First-principles data

CsNaLaCl$_{5}$ (space group C2/c); r2SCAN+rVV10; magnitude of the Na quadrupole coupling constant 1.78 MHz; Na NQR frequency ν$_{NQR}$ (highest line) 0.928 MHz; electric field gradient (EFG) V$_{zz}$ at lanthanum nuclei 6.82 ×10²¹ V/m²; La quadrupolar asymmetry parameter η$_{Q}$ 0.45; magnitude of the La quadrupole coupling constant 34.0 MHz; La NQR frequency ν$_{NQR}$ (highest line) 7.13 MHz
ZrCo$_{2}$Sb$_{2}$ (space group P$\bar{3}$m1), at 1.5 GPa; r2SCAN meta-GGA; atomic volume 18.0 Å³/atom
BaSr$_{2}$ZnSi$_{2}$O$_{8}$ (space group P$\bar{3}$m1), -1.5% biaxial strain in the (11-20) plane; rigid-ion Morse (force field); atomic volume 13.2 Å³/atom
TiNb$_{2}$Ge$_{2}$ (space group P4/mbm), neutral vacant titanium site, 30-atom cell, from the pure elements; DFT-LDA (remark: doubtful: it includes the strain energy of another functional's geometry); E$_{form}$ 3.23 eV
K$_{2}$MoF$_{5}$ (space group P2$_{1}$2$_{1}$2$_{1}$); r2SCAN+U; atomic volume 16.6 Å³/atom
SrSnSi (space group C2/m); r2SCAN meta-GGA; absorption cross section per unit volume of a small sphere in water from 400 to 700 nm 8.5 μm²/μm³; absorption cross section per unit volume of a small sphere in water from 700 to 1350 nm 1.8 μm²/μm³
C$_{5}$H$_{7}$CdCl$_{2}$N$_{3}$O$_{3}$ (space group P$\bar{1}$); r2SCAN+rVV10; shear modulus G 7.5 GPa; tensile modulus 19.9 GPa; Poisson's ratio 0.33; mass density 2.39 g/cm³; bulk modulus of elasticity 17.2 GPa; universal anisotropy 3.3
ErNiIr (211) (space group Imma), no spin; r2SCAN meta-GGA; surface energy σ 1.95 J/m2
YIn (space group Cmcm); r2SCAN meta-GGA; T$_{MF}$ 45 K; Weiss constant θ 45 K; magnon bandwidth W 143 meV
K5AuO2I2 (space group Pbam), at 300 K; r2SCAN+rVV10; cubic force at classical thermal amplitudes (% of harmonic) 26; percent 4-phonon contribution to τ⁻¹ of heat-carrying phonons 10; coherences' conductivity κ$_{C}$ as a percentage of total lattice thermal conductivity 16
otavite (cadmium carbonate) (space group R$\bar{3}$c); r2SCANh; rigidity modulus μ of the isotropic aggregate 36.9 GPa; Young's modulus of a randomly oriented polycrystal 99.4 GPa; aggregate Poisson's ratio 0.348; stiffness matrix element C11 198 GPa; stiffness matrix element C12 102 GPa; stiffness matrix element C13 83.1 GPa
Zr$_{2}$CoCu (space group P4/mmm); r2SCAN meta-GGA; electric field gradient (EFG) V$_{zz}$ at zirconium nuclei 0.25 ×10²¹ V/m²; Zr quadrupolar asymmetry parameter η$_{Q}$ 0.00; magnitude of the Zr quadrupole coupling constant 1.07 MHz; Zr NQR frequency ν$_{NQR}$ (highest line) 0.320 MHz; electric field gradient (EFG) V$_{zz}$ at cobalt nuclei -0.50 ×10²¹ V/m²; Co quadrupolar asymmetry parameter η$_{Q}$ 0.00